Simulation summary

La2CuSn4 (Pm) | GGA-PBEsol | cell volume V (Z = 1) 180.2 Å³
orthorhombic CrVO4 (Cmcm) | SevenNet-0 (machine-learned potential) | cell volume V (24 atoms) 295.3 Å³ | volume per atom 12.30 Å³